{"compound": "Sc2GaN3", "space_group": "C2/m", "method": "PET-OMat-S (machine-learned potential)", "unit cell volume (24 atoms) [Å³]": 264.0}
{"compound": "ErRh₂Sr₂", "space_group": "No. 71", "method": "r2SCAN", "cell volume V (10 atoms) [Å³]": 264.6, "volume per atom [Å³]": 26.46}
{"compound": "tungsten trioxide", "space_group": "No. 129", "method": "PBE", "conventional cell volume (8 atoms) [Å³]": 113.9}
{"compound": "PbSnO3", "space_group": "Amm2", "method": "PBEsol", "volume of the conventional unit cell [Å³]": 137.1, "number of formula units Z": 2}
{"compound": "Ta2Ru2NiCo3", "space_group": "C2/m", "method": "MACE-MPA-0 (machine-learned potential)", "unit cell volume [Å³]": 211.3, "number of atoms in the cell": 16, "volume per atom [Å³]": 13.21}
{"compound": "PbSeTe₂Zn₂", "space_group": "No. 8", "method": "r2SCAN", "unit-cell volume (24 atoms) [Å³]": 739.4}
{"compound": "La8Al2W14O51", "space_group": "P-3", "method": "r2SCAN", "volume of the conventional unit cell [Å³]": 983.2, "number of atoms in the cell": 75}
{"compound": "Be4CN4", "space_group": "Cmcm", "method": "PBE", "conventional cell volume [Å³]": 232.6, "number of formula units Z": 4}
{"compound": "rock-salt lead selenide", "method": "GAM", "conventional cell volume (Z = 4) [Å³]": 259.9}
{"compound": "Cu₂₆Na₃", "space_group": "No. 123", "method": "r²SCAN+rVV10", "cell volume [Å³]": 401.9, "number of atoms in the cell": 29, "volume per atom [Å³]": 13.86}
{"compound": "CsRbTe", "space_group": "F-43m", "method": "PBEsol", "unit-cell volume [Å³]": 641.5, "number of atoms in the cell": 12}
{"compound": "NbV₁₅", "space_group": "No. 65", "method": "PBEsol", "unit cell volume [Å³]": 424.3, "number of formula units Z": 2, "volume per atom [Å³]": 13.26}
{"compound": "rock-salt MgSe", "space_group": "Fm-3m", "method": "r2SCAN", "unit-cell volume (Z = 4) [Å³]": 163.1, "volume per atom [Å³]": 20.39}
{"compound": "AsRbZn", "space_group": "No. 194", "method": "rMS-RPBEl", "volume of the conventional unit cell (Z = 2) [Å³]": 179.1}
{"compound": "BN₄SbSi", "space_group": "No. 146", "method": "PET-OMat-S (machine-learned potential)", "cell volume V (hexagonal axes) [Å³]": 313.6, "number of atoms in the cell": 21}
{"compound": "Al₄InSb₅", "space_group": "No. 160", "method": "MACE-MPA-0 (machine-learned potential)", "unit cell volume (hexagonal axes) [Å³]": 931.1, "number of formula units Z": 3}